Simulation summary

S$_{3}$Se$_{3}$TiZr$_{2}$ [P3m1]; r2SCAN+D3(BJ); unit cell volume 206.4 Å³; number of atoms in the cell 9
Ba$_{2}$Cu [Amm2]; PET-OMat-S (machine-learned potential); unit cell volume (6 atoms) 262.7 Å³
K$_{5}$RbS$_{6}$ [Amm2]; PET-MAD-S 1.6 (machine-learned potential); conventional cell volume (24 atoms) 747.0 Å³; volume per atom 31.13 Å³
Cd$_{3}$Se$_{7}$Zn$_{4}$ [R3m]; HSE06; volume of the unit cell (hexagonal axes) 1075 Å³; number of atoms in the cell 42